We ran DFT (PBEsol) on rhombohedral Al2AsP in R3m and found that its volume of the unit cell (hexagonal axes) is 260.0 Å³, its number of atoms in the cell is 12 and its volume per atom is 21.66 Å³.
We ran HSE06 hybrid DFT on cubic CdPdScZn in F-43m and found that its volume of the conventional unit cell is 281.7 Å³ and its number of formula units Z is 4.
We ran r2SCANh on Cu4TiTe4 in I-42m and found that its unit-cell volume (18 atoms) is 429.3 Å³.
We ran vdW-DF-cx on InGa2AlAs4 in I-4 and found that its unit cell volume is 398.2 Å³ and its number of formula units Z is 2.
When orthorhombic O9Pb3SnTi2 in Cmmm is calculated with DFT (PBEsol), the cell volume V is 377.4 Å³ and the number of formula units Z is 2.
When Co3Ru in Pm-3m is calculated with r2SCAN meta-GGA, the unit cell volume is 47.56 Å³ and the number of formula units Z is 1.
When InAl5Sb6 in P3m1 is calculated with DFT (PBEsol), the conventional cell volume (Z = 1) is 362.1 Å³ and the volume per atom is 30.17 Å³.
When orthorhombic PtSi in Pnma is calculated with PET-OMAD-S (machine-learned potential), the conventional cell volume is 118.9 Å³ and the number of atoms in the cell is 8.
We ran HSE06 hybrid DFT on tetragonal FeO in P4_2/mmc (remark: not the ground state; doubtful: it relaxed to a cell whose proportions differ from the given one's by over 8%) and found that its volume of the unit cell is 49.18 Å³ and its number of formula units Z is 2.
When MnCoB4 in Pmn21 is calculated with r2SCAN+rVV10, the volume of the unit cell is 85.92 Å³, the number of formula units Z is 2 and the volume per atom is 7.160 Å³.
When monoclinic GaMo3N5 in Cm is calculated with r2SCAN meta-GGA, the unit cell volume is 191.5 Å³, the number of atoms in the cell is 18 and the volume per atom is 10.64 Å³.
When tetragonal NiPdSn in P4/nmm is calculated with PET-OMat-S (machine-learned potential), the conventional cell volume is 97.87 Å³, the number of atoms in the cell is 6 and the volume per atom is 16.31 Å³.
When tetragonal FeMg6NiO8 in P4/mmm is calculated with r2SCAN+U, the cell volume V is 150.2 Å³, the number of atoms in the cell is 16 and the volume per atom is 9.390 Å³.
When rock salt ClLi is calculated with r2SCAN meta-GGA, the cell volume V (8 atoms) is 134.0 Å³.
When trigonal FeKMo2O8 in P-3m1 is calculated with PBE+U, the unit cell volume is 209.6 Å³ and the number of formula units Z is 1.
We ran r2SCAN meta-GGA on monoclinic PbS3SeSn3 in Cm and found that its unit-cell volume is 422.7 Å³ and its number of atoms in the cell is 16.
When Heusler MnPd2Sn is calculated with rev-vdW-DF2, the unit-cell volume is 259.2 Å³, the number of formula units Z is 4 and the volume per atom is 16.20 Å³.
When tetragonal As3Be4Rb in P4/mmm is calculated with r2SCAN meta-GGA, the unit-cell volume (8 atoms) is 144.5 Å³ and the volume per atom is 18.06 Å³.
We ran r2SCAN+rVV10 on CuPt2O3 in Cccm and found that its conventional cell volume is 288.5 Å³ and its number of atoms in the cell is 24.
We ran r2SCAN+rVV10 on SrCoOSe in P63mc and found that its volume of the conventional unit cell (Z = 2) is 157.7 Å³.
We ran SevenNet-0 (machine-learned potential) on orthorhombic K2O3Pb in Cmc2_1 and found that its unit-cell volume (24 atoms) is 468.2 Å³.
When cotunnite-type BaI2 is calculated with r2SCAN+rVV10, the volume of the unit cell (12 atoms) is 500.9 Å³ and the volume per atom is 41.74 Å³.
We ran r2SCAN meta-GGA on orthorhombic MoNiPtTi in Pmmm and found that its unit cell volume (Z = 1) is 56.14 Å³.
We ran r2SCAN meta-GGA on Föppl-structure Li2O2 and found that its unit cell volume is 63.84 Å³ and its number of atoms in the cell is 8.
We ran MACE-MPA-0 (machine-learned potential) on KNaMg2As2 in P4mm and found that its unit-cell volume (6 atoms) is 153.0 Å³ and its volume per atom is 25.50 Å³.
When hexagonal Au5Sr in P6/mmm is calculated with DFT (PBEsol), the unit-cell volume (6 atoms) is 125.0 Å³.
We ran r2SCAN meta-GGA on rhombohedral AuBaCu2 in R-3m and found that its conventional cell volume (hexagonal axes) is 277.2 Å³ and its number of formula units Z is 3.
When tetragonal BEuInS4 in I-4 is calculated with r2SCAN+rVV10, the cell volume (14 atoms) is 291.5 Å³.
When fcc Ca is calculated with DFT (PBE), the conventional cell volume (4 atoms) is 163.1 Å³ and the volume per atom is 40.77 Å³.
When triclinic GeO5VY in P-1 is calculated with PBE+U, the cell volume (Z = 2) is 197.4 Å³.
We ran r2SCAN+rVV10 on tetragonal HfSeTa in P4/nmm and found that its conventional cell volume (Z = 2) is 119.2 Å³ and its volume per atom is 19.87 Å³.
We ran MACE-MPA-0 (machine-learned potential) on orthorhombic CoMnPt2 in Pmmm and found that its unit cell volume (4 atoms) is 56.57 Å³.